Simulation summary

We ran DFT-HSE06 on HfTiNi₆ (P-6m2) and found that its cell volume is 95.85 Å³ and its number of formula units Z is 1.
When CaFe₂(PO₄)₂(OH) (Pbam) is calculated with r2SCAN+U, the cell volume is 663.6 Å³ and the number of atoms in the cell is 60.
When Ta₂NbN₃ (R32) is calculated with SevenNet-l3i5 (machine-learned potential), the cell volume (hexagonal axes) is 198.1 Å³, the number of atoms in the cell is 18 and the volume per atom is 11.00 Å³.
When FeSe (P4/nmm) is calculated with rev-vdW-DF2 (remark: doubtful), the cell volume (4 atoms) is 72.61 Å³ and the volume per atom is 18.15 Å³.
When MgHgTe₂ (Imma) is calculated with DFT-PBEsol, the cell volume is 855.6 Å³ and the number of atoms in the cell is 32.
When Y₄C₇ (P2₁/c) is calculated with DFT-r2SCAN, the cell volume is 318.8 Å³ and the number of atoms in the cell is 22.
We ran DFT-HSE06 on BeCu₄S₄Te (R3m) and found that its cell volume (hexagonal axes, Z = 3) is 539.5 Å³.
When InGaS₂ (P-6m2) is calculated with PET-OMat-S+D3(BJ) (machine-learned potential), the cell volume is 190.7 Å³ and the number of formula units Z is 2.
When Sb (P4/mmm) is calculated with MS1, the cell volume (1 atom) is 28.96 Å³ and the volume per atom is 28.96 Å³.
We ran vdW-DF2 on TiMo₂S₅Se (P3m1) and found that its cell volume is 188.0 Å³ and its number of formula units Z is 1.
We ran PET-OMat-S (machine-learned potential) on Fe₃Ni₅ (Pmm2) and found that its cell volume is 88.86 Å³ and its number of atoms in the cell is 8.
When Ca₄YScSe₆ (C2/m) is calculated with DFT-r2SCAN, the cell volume (Z = 2) is 586.6 Å³.
We ran r2SCAN+rVV10 on Ca₇Hg₅O₆Br₁₂ (Pm) and found that its cell volume is 740.1 Å³ and its number of formula units Z is 1.
When ZnWO4 (P-1) is calculated with DFT-PBEsol (remark: doubtful: it relaxed to a cell whose proportions differ from the given one's by over 8%), the cell volume (Z = 2) is 131.6 Å³ and the volume per atom is 10.97 Å³.
We ran DFT-r2SCAN on Hf₄Ta₅W₁₀ (R3m) and found that its cell volume (hexagonal axes, 57 atoms) is 1033 Å³ and its volume per atom is 18.12 Å³.
When SnIBr2 (C2/m) is calculated with r2SCAN+D3(BJ), the cell volume (16 atoms) is 686.7 Å³ and the volume per atom is 42.92 Å³.
When Au8In (I4/mmm) is calculated with DFT-PBEsol, the cell volume (18 atoms) is 312.8 Å³.
When MoOTe (P4/nmm) is calculated with r2SCAN+rVV10, the cell volume is 104.4 Å³ and the number of atoms in the cell is 6.
We ran DFT-HSE06 on Pd₃AuIn₅Sn₃ (Cm) and found that its cell volume (Z = 2) is 541.1 Å³ and its volume per atom is 22.54 Å³.
We ran DFT-r2SCAN on NbSiC₂ (Pmc2₁) and found that its cell volume is 94.54 Å³ and its number of formula units Z is 2.
When SrB6 (Pm-3m) is calculated with DFT-PBEsol, the cell volume (Z = 1) is 72.81 Å³.
When NbPd₈ (I4/mmm) is calculated with DFT-r2SCAN, the cell volume is 271.0 Å³, the number of formula units Z is 2 and the volume per atom is 15.06 Å³.
When CuFeCl₄ (I-4) is calculated with r2SCAN+U, the cell volume is 303.6 Å³, the number of formula units Z is 2 and the volume per atom is 25.30 Å³.
When B2 ZrRu (Pm-3m) is calculated with DFT-PBEsol, the cell volume (2 atoms) is 33.78 Å³.